DFT results

Formula, Symmetry, Theory, Remark, Result
Sb6Te2Se, P-3m1, r2SCAN+rVV10, -, net moment per formula unit 0.00 μB
TaO2F, P3121, r2SCAN+rVV10, -, M_tot per f.u. 0.00 μB
zircon-type EuVO4, -, r2SCANh, -, magnetic moment 6.0 μB/formula unit
CeCuPb, P63/mmc, PBEsol, other calculations of this phase find no net moment, total spin moment per formula unit 0.94 μB
HfRuFeAl, F-43m, r2SCAN, other calculations of this phase find no net moment, magnetic moment 0.93 μB per formula unit
ZrNbNi6, P-6m2, r2SCAN, -, magnetic moment per formula unit 0.00 μB
Sr24ZrGe7O40, Imm2, r2SCANh, -, total magnetic moment per formula unit 0.00 μB
Fe3Cu4, R3, PBEsol, another spin order may be lower, total magnetic moment 6.99 μB/formula unit